First-principles data

- K3Cd2ZnF9 (P-3m1): r²SCAN ΔE(VB1–VB2) 0.00 eV
- AsSe2 (C2): r2SCAN+rVV10 cell volume per atom 26.5 A^3/atom
- Ti2PdAu (P4/mmm): r²SCAN free-carrier plasma energy without interband screening 5.02 eV, smallest principal Drude plasma energy ħω_p 4.92 eV, lowest plasmon frequency 11.92 eV, plasmonic figure of merit −ε′/ε″ at 633 nm 0.23, solar absorptivity of the opaque material 39 %, luminous transmittance of a 10 nm thick film 30 %
- NaMgSbCl6 (P-31c): r2SCAN+rVV10 main component Vzz of the EFG tensor at Cl -8.93 ×10²¹ V/m², EFG asymmetry parameter η at the Cl site 0.96, absolute value of eQV_zz/h at the chlorine nucleus 17.6 MHz, Cl NQR frequency ν_NQR (highest line) 10.1 MHz